MnPt5Au2 (I4/mmm) / r2SCAN+SOC / spin part of the magnetisation 0.51 T
In2AlAs2Sb (P3m1) / DFT-LDA / lowest zone-centre optic mode frequency (negative when imaginary) 35.32 cm-1
TaMnCoGa (F-43m), Ni incorporated on the Co sublattice (Ni_Co), 1 in 8 / r2SCAN meta-GGA / lattice parameter a 5.904 Å / average bond length at the dopant site (8 nearest neighbors) 2.567 Å / relative variation of the volume per atom 0.321 %
SrLa3Sb3 (P213) / r2SCAN+rVV10 / principal EFG component Vzz at the Sr site -2.19 ×10²¹ V/m² / strontium electric field gradient (EFG) asymmetry parameter 0.00 / absolute value of the nuclear quadrupole coupling constant of strontium 16.2 MHz / highest Sr NQR frequency 2.69 MHz / principal EFG component Vzz at the Sb site 6.96 ×10²¹ V/m² / antimony electric field gradient (EFG) asymmetry parameter 0.14
K2(OH)Br (P21/m), K-site vacancy (V_K), site 2e at 0.2 0.25 0.38, in the growth that favours it most / r2SCAN with HSE06 band edges (remark: further charges may be stable) / E_f(q = 0, EF = E_VBM) 1.53 eV / E_f(q = -1, EF = E_VBM) 3.55 eV
Ca2MgRh4Ge3 (P-4m2) / r2SCAN meta-GGA / elastic constant C11 167 GPa / elastic constant C12 81.6 GPa / elastic constant C13 101 GPa / elastic constant C33 161 GPa / elastic constant C44 38.7 GPa / elastic constant C66 60.3 GPa
I-42d CuAlSe2(101) covered by Fm-3m BaO(100) / r2SCAN+rVV10 / work of separation W_sep 0.730 J/m2 / shortest nearest-neighbor distance across the interface 1.71 Å / interface dipole potential step ΔV -1.71 eV
Ba2TaN3(010) (C2/c), 2 Ba termination above 2 N, 2 Ba and 2 N, from the bulk band edges / r2SCAN meta-GGA / surface ionization potential (IP) 2.32 eV